Ag2ScAsSe4 (Imma) by DFT-r2SCAN -> avg. Bader vol. (Ag) 19.2 Å3, avg. Bader vol. (Sc) 10.9 Å3, avg. Bader vol. (As) 17.7 Å3, avg. Bader vol. (Se) 26.6 Å3
Cl8Hg2PdRb2 (C2/m) by r2SCAN+rVV10 -> avg. Bader vol. (Rb) 26.4 Å3, avg. Bader vol. (Hg) 22.3 Å3, avg. Bader vol. (Pd) 18.6 Å3, avg. Bader vol. (Cl) 29.1 Å3